Simulation summary

Calculations on Sr(VO)2(AsO4)2 (space group P212121) with r2SCAN+U yield a nearest neighbours (V–O) of 1.66 Å, a nearest neighbours (As–O) of 1.68 Å and a nearest neighbours (Sr–O) of 2.50 Å.
With r2SCAN+D3(BJ)+SOC, we obtain for Sc4AsSe3 (space group No. 139) a density of states within about 0.2 eV of the Fermi level of 0.475 states/eV per atom.
Calculations on Y2FeCuC (space group No. 123) with r²SCAN yield an electrons per atom (filled shells, Y 4d) of 2.1, a band centre from the Fermi level (filled shells, Y 4d) of -2.14 eV, an electrons per atom (filled shells, Fe 3d) of 6.7, a band centre from the Fermi level (filled shells, Fe 3d) of -2.31 eV, an electrons per atom (filled shells, Cu 3d) of 9.7 and a band centre from the Fermi level (filled shells, Cu 3d) of -2.87 eV.
With HSE06, we obtain for the point defect H_O in ZnInGaO4 (space group No. 160) (on the 3a site, fractional coordinates 0, 0, 0.36) (remark: further charges may be stable) a transition level above valence band (+1/0) of 3.00 eV and a transition level below conduction band (+1/0) of 0.03 eV.